{"compound": "Li6LaAs3", "space_group": "#166", "system": "temperature: 900, bands: hse06, carriers: electrons, doping: 19", "method": "AMSET without the carriers' screening of phonons (r²SCAN's bands fitted to HSE06's, with spin-orbit coupling)", "n-type carrier mobility at 900 K computed with AMSET [cm²/Vs]": 13, "electron mobility μe at 900 K along the second-highest-mobility axis (AMSET) [cm²/Vs]": 17, "polar optical phonon (POP) fraction of intrinsic electron scattering at 900 K [%]": 96, "intrinsic electron–polar-phonon scattering rate at 900 K [per ps]": 279.5, "electron drift mobility μ computed using AMSET at a carrier density of 10¹⁹ cm⁻³ and 900 K [cm²/Vs]": 13, "AMSET n-type conductivity at 900 K for n = 10¹⁹ cm⁻³ [S/cm]": 21}
{"compound": "MgZnSeS", "space_group": "#156", "method": "AMSET without the carriers' screening of phonons (r²SCAN's bands fitted to HSE06's, with spin-orbit coupling)", "n-type carrier mobility at 900 K computed with AMSET [cm²/Vs]": 46, "AMSET power factor at 900 K and optimal electron doping [μW/(cm K²)]": 4.0, "n-type Seebeck coefficient S (10¹⁹ cm⁻³, 900 K, AMSET) [uV/K]": -230, "peak n-type ZT at 900 K with an assumed lattice thermal conductivity": 0.28, "electron mobility μe at 900 K along the second-highest-mobility axis (AMSET) [cm²/Vs]": 50, "intrinsic electron–polar-phonon scattering rate at 900 K [per ps]": 176.9}